First-principles data

In2ZrBr6 (space group P-3m1, trigonal)
functional: vdW-DF3-opt2
frequency of the lowest Γ-point optical mode (negative values denote imaginary frequencies): -32.33 cm-1

B6AsP3Sb2 (space group P1)
functional: DFT-r2SCAN
frequency of the lowest Γ-point optical mode (negative values denote imaginary frequencies): 133.6 cm-1